DFT results

tetragonal Sr2Ir3CuSn4 (P-4m2) by r²SCAN -> cell volume per atom 22.4 Å^3/atom
monoclinic ordered Sn0.5Ge0.25Si0.25 (C2) by PET-MAD-S 1.6 (machine-learned potential) -> lowest zone-centre optic mode frequency (negative when imaginary) 59.93 cm-1